DFT-r2SCAN gives Ac2O6Rb3Y (C2/m) an electron effective mass for density of states calculations of 0.47 m0, a CB effective density of states at 300 K of 8.2e+18 cm^-3, an E_CB2 − E_CB1 of 1.08 eV, a hole eff. mass of 3.2 m0, a hole DOS mass mdh of 11 m0 and a valence-band effective DOS at 300 K of 9.1e+20 cm^-3. DFT-r2SCAN predicts that K2PbCdO4 (P2/m) has an electron effective mass for density of states calculations of 0.38 m0, a CB effective density of states at 300 K of 5.9e+18 cm^-3, an E_CB2 − E_CB1 of 3.78 eV, a hole eff. mass of 2.1 m0, a hole DOS mass mdh of 2.8 m0 and a valence-band effective DOS at 300 K of 1.2e+20 cm^-3. r2SCAN+rVV10 predicts that BaAgCmTe3 (Cmcm) has an electron effective mass for density of states calculations of 0.72 m0, a CB effective density of states at 300 K of 1.5e+19 cm^-3, an energy distance to the next-lowest conduction band with the same spin orientation of 0.28 eV, a hole eff. mass of 0.61 m0, a hole DOS mass mdh of 0.77 m0 and a valence-band effective DOS at 300 K of 1.7e+19 cm^-3. DFT-r2SCAN gives potassium silver carbonate (KAgCO3) (Ibca) an electron effective mass for density of states calculations of 2.4 m0, a CB effective density of states at 300 K of 9e+19 cm^-3, an E_CB2 − E_CB1 of 0.40 eV, a hole eff. mass of 4.8 m0, a hole DOS mass mdh of 8.5 m0 and a valence-band effective DOS at 300 K of 6.3e+20 cm^-3. r2SCAN+U gives F6HgNi (R-3) an electron effective mass for density of states calculations of 8.8 m0, a CB effective density of states at 300 K of 6.5e+20 cm^-3, an E_CB2 − E_CB1 of 0.30 eV, a hole eff. mass of 5.2 m0, a hole DOS mass mdh of 10 m0 and a valence-band effective DOS at 300 K of 8.5e+20 cm^-3. r2SCAN+U predicts that AcFeO6Pu (P312) has an electron effective mass for density of states calculations of 14 m0, a CB effective density of states at 300 K of 1.3e+21 cm^-3, an energy distance to the next-lowest conduction band with the same spin orientation of 0.00 eV, a hole eff. mass of 13 m0, a hole DOS mass mdh of 12 m0 and a valence-band effective DOS at 300 K of 1.1e+21 cm^-3. DFT-r2SCAN gives cesium praseodymium sulfate (CsPr(SO4)2) (Pnna) an electron effective mass for density of states calculations of 6.8 m0, a CB effective density of states at 300 K of 4.5e+20 cm^-3, an E_CB2 − E_CB1 of 0.00 eV, a hole eff. mass of 5.1 m0, a hole DOS mass mdh of 7.1 m0 and a valence-band effective DOS at 300 K of 4.8e+20 cm^-3. DFT-r2SCAN gives LiSr2C3H (P4/mbm) an electron effective mass for density of states calculations of 1.8 m0, a CB effective density of states at 300 K of 6.1e+19 cm^-3, an E_CB2 − E_CB1 of 0.00 eV, a hole eff. mass of 0.43 m0, a hole DOS mass mdh of 0.53 m0 and a valence-band effective DOS at 300 K of 9.8e+18 cm^-3. r2SCAN+rVV10 gives C16H14CoN4O2S2 (P-1) an electron effective mass for density of states calculations of 7.0 m0, a CB effective density of states at 300 K of 4.6e+20 cm^-3, an energy distance to the next-lowest conduction band with the same spin orientation of 0.12 eV, a hole eff. mass of 3.1 m0, a hole DOS mass mdh of 7.1 m0 and a valence-band effective DOS at 300 K of 4.8e+20 cm^-3. DFT-r2SCAN gives KTlTiF6 (P312) an electron effective mass for density of states calculations of 21 m0, a CB effective density of states at 300 K of 2.5e+21 cm^-3, an E_CB2 − E_CB1 of 0.00 eV, a hole eff. mass of 1.5 m0, a hole DOS mass mdh of 1.5 m0 and a valence-band effective DOS at 300 K of 4.4e+19 cm^-3. r2SCAN+rVV10 predicts that GaP2Rb3 (Ibam) has an electron effective mass for density of states calculations of 0.20 m0, a CB effective density of states at 300 K of 2.2e+18 cm^-3, an E_CB2 − E_CB1 of 1.07 eV, a hole eff. mass of 1.3 m0, a hole DOS mass mdh of 2.0 m0 and a valence-band effective DOS at 300 K of 7e+19 cm^-3. DFT-r2SCAN gives SrPb2NpO8 (Cmmm) an electron effective mass for density of states calculations of 1.4 m0, a CB effective density of states at 300 K of 4.1e+19 cm^-3, an energy distance to the next-lowest conduction band with the same spin orientation of 0.22 eV, a hole DOS mass mdh of 30 m0, a valence-band effective DOS at 300 K of 4.2e+21 cm^-3 and a spacing between the uppermost valence band and the next one of like spin of 0.36 eV. r2SCAN+U predicts that BaCrF6Li (P21/c) has an electron effective mass for density of states calculations of 13 m0, a CB effective density of states at 300 K of 1.1e+21 cm^-3, an energy distance to the next-lowest conduction band with the same spin orientation of 0.00 eV, a separation between Ec↑ and Ec↓ of 0.84 eV, a hole eff. mass of 40 m0 and a hole DOS mass mdh of 21 m0. DFT-r2SCAN gives O6PmPuRb2 (Fm-3m) an electron effective mass for density of states calculations of 18 m0, a CB effective density of states at 300 K of 1.9e+21 cm^-3, an energy distance to the next-lowest conduction band with the same spin orientation of 0.00 eV, a hole eff. mass of 4.6 m0, a hole DOS mass mdh of 28 m0 and a valence-band effective DOS at 300 K of 3.6e+21 cm^-3. r2SCAN+rVV10 gives CsTiPS5 (P-1) an electron effective mass for density of states calculations of 6.2 m0, a CB effective density of states at 300 K of 3.9e+20 cm^-3, an E_CB2 − E_CB1 of 0.39 eV, a hole eff. mass of 2.9 m0, a hole DOS mass mdh of 3.0 m0 and a valence-band effective DOS at 300 K of 1.3e+20 cm^-3. r2SCAN+U gives AlFeO3 (Pnma) an electron effective mass for density of states calculations of 19 m0, a CB effective density of states at 300 K of 2e+21 cm^-3, an energy distance to the next-lowest conduction band with the same spin orientation of 0.03 eV, a hole eff. mass of 4.4 m0, a hole DOS mass mdh of 5.6 m0 and a valence-band effective DOS at 300 K of 3.4e+20 cm^-3. r2SCAN+rVV10 gives inverse perovskite Ba3GeO (Pnma) an electron effective mass for density of states calculations of 0.52 m0, a CB effective density of states at 300 K of 9.3e+18 cm^-3, an E_CB2 − E_CB1 of 0.10 eV, a hole eff. mass of 0.64 m0, a hole DOS mass mdh of 1.8 m0 and a valence-band effective DOS at 300 K of 6e+19 cm^-3. r2SCAN+rVV10 gives mercury(II) cyanamide (HgCN2) (P21/c) an electron effective mass for density of states calculations of 2.8 m0, a CB effective density of states at 300 K of 1.2e+20 cm^-3, an E_CB2 − E_CB1 of 0.00 eV, a hole eff. mass of 1.2 m0, a hole DOS mass mdh of 2.1 m0 and a valence-band effective DOS at 300 K of 7.8e+19 cm^-3. r2SCAN+rVV10 predicts that Rb5AuSb2 (R-3m) has an electron effective mass for density of states calculations of 0.22 m0, a CB effective density of states at 300 K of 2.6e+18 cm^-3, an E_CB2 − E_CB1 of 1.06 eV, a hole eff. mass of 1.7 m0, a hole DOS mass mdh of 4.8 m0 and a valence-band effective DOS at 300 K of 2.6e+20 cm^-3. r2SCAN+rVV10 gives NH4PH2S2 (Cmme) an electron effective mass for density of states calculations of 1.1 m0, a CB effective density of states at 300 K of 2.9e+19 cm^-3, an E_CB2 − E_CB1 of 0.18 eV, a hole eff. mass of 0.84 m0, a hole DOS mass mdh of 1.8 m0 and a valence-band effective DOS at 300 K of 6.3e+19 cm^-3. DFT-r2SCAN gives GaO8PaV2 (Cmmm) an electron effective mass for density of states calculations of 12 m0, a CB effective density of states at 300 K of 9.8e+20 cm^-3, an energy distance to the next-lowest conduction band with the same spin orientation of 0.14 eV, a hole eff. mass of 9.8 m0, a hole DOS mass mdh of 19 m0 and a valence-band effective DOS at 300 K of 2e+21 cm^-3. DFT-r2SCAN predicts that Cs2F7RbSi (Cmmm) has an electron effective mass for density of states calculations of 0.47 m0, a CB effective density of states at 300 K of 8.1e+18 cm^-3, an E_CB2 − E_CB1 of 0.90 eV, a hole eff. mass of 2.5 m0, a hole DOS mass mdh of 11 m0 and a valence-band effective DOS at 300 K of 8.9e+20 cm^-3. DFT-r2SCAN gives barium oxalate (BaC2O4) (P-1) an electron effective mass for density of states calculations of 5.7 m0, a CB effective density of states at 300 K of 3.4e+20 cm^-3, an E_CB2 − E_CB1 of 0.22 eV, a hole eff. mass of 2.6 m0, a hole DOS mass mdh of 4.4 m0 and a valence-band effective DOS at 300 K of 2.3e+20 cm^-3. DFT-r2SCAN gives F8GaTl5 (F-43m) an electron effective mass for density of states calculations of 3.9 m0, a CB effective density of states at 300 K of 1.9e+20 cm^-3, an E_CB2 − E_CB1 of 0.53 eV, a hole eff. mass of 5.8 m0, a hole DOS mass mdh of 11 m0 and a valence-band effective DOS at 300 K of 9.6e+20 cm^-3.